DFT results

Zr2TiTaSi4 (space group Pmm2)
functional: LDA
conventional cell volume (8 atoms): 129.0 Å³

TiTa₂SiC₄ (space group P3m1)
functional: vdW-DF3-opt1
conventional cell volume (Z = 1): 102.9 Å³

DyIr2B2 (space group Fddd)
functional: r2SCAN
conventional cell volume (40 atoms): 580.0 Å³

zinc-blende GaP
functional: PET-OMat-S+D3(BJ) (machine-learned potential)
conventional cell volume: 161.4 Å³
number of atoms in the cell: 8

PbGeS₃ (space group Cmce)
functional: r2SCAN
conventional cell volume (Z = 8): 1092 Å³

HfScN₂ (space group P4/nmm)
functional: r2SCAN
conventional cell volume: 91.60 Å³
number of atoms in the cell: 8

Ga₂S₃ (space group Imm2)
functional: MACE-MPA-0 (machine-learned potential)
conventional cell volume (Z = 2): 229.8 Å³
volume per atom: 22.98 Å³

Zr₃Ba₂Ra₃O₁₁ (space group P4/mmm)
functional: PBEsol
conventional cell volume: 313.9 Å³
number of atoms in the cell: 19

ZnAlSbTe (space group Pmn21)
functional: r2SCAN+rVV10
conventional cell volume (8 atoms): 229.3 Å³

K₂SCl₄Br₂ (space group I4/m)
functional: r2SCAN
conventional cell volume: 493.4 Å³
number of atoms in the cell: 18

Sn₂RuY₂ (space group Ibam)
functional: r2SCAN
conventional cell volume: 500.8 Å³
number of atoms in the cell: 20

NiCuPt₁₀ (space group P2/m)
functional: PBEsol
conventional cell volume: 175.6 Å³
number of formula units Z: 1